DFT results

BaSrPdAg [Amm2, no. 38] by r²SCAN → electrical resistivity along the a axis at 300 K 15 μΩ·cm, resistivity ρ_b at T = 300 K 20 μΩ·cm, electrical resistivity along the c axis at 300 K 24 μΩ·cm
Ca3AuIn3Ge2 [P-62m] by PBEsol + spin-orbit coupling → electrical resistivity along the a axis at 300 K 24 μΩ·cm, electrical resistivity along the c axis at 300 K 23 μΩ·cm